DFT results

ZrRuC (P-62m); r²SCAN; absorption of a small sphere in water (400 to 700 nm) 8.4 μm²/μm³; absorption of a small sphere in water (700 to 1350 nm) 4.6 μm²/μm³
CaPdGa (Pnma); r²SCAN; volume 20.1 Å³/atom
dipotassium hexabromoosmate (K<sub>2</sub>OsBr<sub>6</sub>) (C2/m), (001) facet, 5.9 Å thick film; HSE06; computed band gap 1.45 eV
GaF3 (R-3c), holes; HSE06 with spin–orbit coupling (remark: The holes are so heavy that they may hop rather than move in bands, which the calculation assumes); highest power factor over relaxation time (300 K) 24 ×10¹⁰ W/(m K² s); highest power factor over relaxation time (600 K) 26 ×10¹⁰ W/(m K² s); highest power factor over relaxation time (900 K) 24 ×10¹⁰ W/(m K² s)
CoPt5Zn4 (P4/mmm); r²SCAN; absorption of a small sphere in water (400 to 700 nm) 18 μm²/μm³; absorption of a small sphere in water (700 to 1350 nm) 4.8 μm²/μm³
HgRh<sub>2</sub>Se<sub>4</sub> (Fd-3m), Br substituting for Se (Br<sub>Se</sub>); r2SCAN with HSE06 band edges (remark: further charges may be stable); transition level above valence band (+1/0) 0.94 eV; transition level below conduction band (+1/0) 0.01 eV
Pnma BaI2(100) on P-31m SrSb2O6(10-12); r2SCAN+rVV10 with HSE06 band edges; valence offset (film less substrate) 3.63 eV; conduction offset (film less substrate) 2.67 eV
BaAuSn<sub>2</sub>As (Cmcm); r2SCAN+rVV10; resistivity times mean free path along worst axis 37.8 ×10⁻¹⁶ Ω m²
Pb2PtS6 (C2/m); rev-vdW-DF2; lowest optical phonon at the zone centre (negative if imaginary) 48.54 cm⁻¹
PbSnSSe (R3m); LDA; elastic constant C44 54.91 GPa; Poisson's ratio (Hill average) 0.254; longitudinal speed of sound in a polycrystal 3.869 km/s; transverse speed of sound in a polycrystal 2.221 km/s; elastic Debye temperature 251.0 K
2H-stannic sulfide, holes; PBEsol on HSE06 bands with spin–orbit coupling; drift mobility at 300 K (a) 2.5 cm²/(V s); drift mobility at 300 K (c) 14 cm²/(V s)
Rh on BeTe(001); r²SCAN; interface energy 0.35 J/m²